Simulation summary

## CaF2 (110) [Fm-3m] covered by Ru5Si3 (010) [Pbam]
r²SCAN+rVV10 results
remark: this method failed a lab check: work of separation
work of separation: 1.05 J/m²

## Sr2ZnN2 (001) [I4/mmm] covered by MoSi2 (110) [I4/mmm]
r²SCAN+rVV10 results
remark: this method failed a lab check: work of separation
work of separation: 1.07 J/m²

## P6/mmm ZrB2(0001) on Fm-3m Au(111), fit 4
r²SCAN+rVV10 results
work of separation: 4.02 J/m²
shortest distance across: 2.73 Å
contact potential: -0.500 eV

## La (111)–rhombohedral oxyfluoride-type YOF (0001) interface
r²SCAN+rVV10 results
remark: this method failed a lab check: a work of adhesion's change between two substrates
work of separation: 0.84 J/m²
work of adhesion (at most twice the metal's surface energy): 0.84 J/m²
contact angle: 91 degrees

## Cu2O (110) [Pn-3m] covered by RbO (001) [Immm]
r²SCAN+rVV10 results
work of separation: 0.592 J/m²
shortest distance across: 2.89 Å
interface dipole: -2.47 eV

## P6/mmm La10Si8O3(10-10) on C2/c SrGa4O7(100)
r²SCAN+rVV10 results
remark: this method failed a lab check: work of separation
work of separation: 2.59 J/m²

## Zr5Te4 (110) [I4/m] covered by Li (100) [Im-3m]
r²SCAN+rVV10 results
work of separation: 0.92 J/m²
shortest distance across: 2.63 Å
contact potential: -0.50 eV

## stack of two Mg(OH)2 monolayers
r²SCAN+rVV10 results
work of separation: 0.544 J/m²
shear stiffness: 68.1 GPa/nm
gap between the layers' outermost nuclei: 0.625 Å

## SnS2 (0001) [P-3m1] covered by AlPO4 (0001) [P3_121]
r²SCAN+rVV10 results
work of separation: 0.35 J/m²
shortest distance across: 2.53 Å
interface dipole: 0.98 eV

## P4mm PbTiO3(100) on Cm ScAl3N4(010) [wurtzite (11-20)]
r²SCAN+rVV10 results
work of separation: 2.44 J/m²
shortest distance across: 1.86 Å
interface dipole: 0.60 eV

## CuInS2 (110) [I-42d] covered by InGaP2 (112) [P-4m2] [zincblende (110)], lattice match 2
r²SCAN+rVV10 results
work of separation: 1.55 J/m²
shortest distance across: 2.23 Å
interface dipole: -0.14 eV

## I41/a NbO2(101) on I222 Ag2BaSnS4(001)
r²SCAN+rVV10 results
work of separation: 1.10 J/m²
shortest distance across: 2.33 Å
interface dipole: -0.972 eV